According to PET-OMAD-S (machine-learned potential), Ga4Al3Sb7 (R3m) has a volume of the unit cell (hexagonal axes, 42 atoms) of 1208 Å³.

According to DFT-r2SCAN, BiTe (R-3m) has a unit cell volume (hexagonal axes) of 2154 Å³ and a number of formula units Z of 30.

At the r²SCAN+rVV10 level, CuSc2InS4 (P2/m) shows a conventional cell volume of 321.3 Å³ and a number of atoms in the cell of 16.

According to vdW-DF-cx, B1 Cl1 O3 Si1 (Pc, no. 7) has a conventional cell volume of 198.2 Å³, a number of formula units Z of 2 and a volume per atom of 16.52 Å³.

At the DFT-PBEsol level, YBi2Cu3O6 (C2/m) shows a unit-cell volume of 391.7 Å³ and a number of atoms in the cell of 24.

At the r²SCAN+rVV10 level, Hg1 S2 Ta7 (P4/mmm, no. 123) shows a unit cell volume (10 atoms) of 185.7 Å³.

According to DFT-PBEsol, Au1 Ge1 Rh1 S3 Se1 (C2/m, no. 12) has a cell volume V (28 atoms) of 531.2 Å³.

At the vdW-DF-cx level, Sb3Te2S (P-3m1) shows a unit-cell volume of 351.2 Å³, a number of atoms in the cell of 12 and a volume per atom of 29.27 Å³.